r²SCAN gives Ca$_{3}$Zn$_{2}$Sn$_{3}$ [Cmcm] a convex hull distance ΔE$_{hull}$ of 41 meV atom⁻¹, an atomization energy per atom of 2.96 eV per atom, a total DOS at the Fermi energy of 0.18 per eV per atom, a bare linear specific-heat coefficient γ$_{b}$ of 3.44 mJ/(mol K²), a density ρ of 4.95 g/cm^3 and a SOC-corrected formation energy of -0.590 eV per atom.